When La₂O₃(0001) (A-type sesquioxide type) covered by Al(111) is calculated with r2SCAN+rVV10 with HSE06 band edges, the Schottky barrier height for electrons is 1.48 eV.